Calculated properties

| Formula | Space group | Functional | T_vis of a 10 nm film [%] | Hyperbolic bandwidth [eV] | Average interband ε₂ between 800 and 2500 nm |
|---|---|---|---|---|---|
| SrAg5 | #191 | DFT (r2SCAN) | 50 | 0.00 | 17 |
| Y2ScGaN | #123 | DFT (r2SCAN) | 22 | 0.00 | 7.8 |
| SrCu2Ga | #166 | DFT (r2SCAN) | 53 | 0.47 | 15 |
| Ca3Cu4Ga2 | C2/m | DFT (r2SCAN) | 38 | 0.00 | 43 |
| Pd2TiIn | P63/mmc | DFT (r2SCAN) | 25 | 0.16 | 34 |
| Y3Mg3AuZn2 | #189 | DFT (r2SCAN) | 30 | 0.00 | 34 |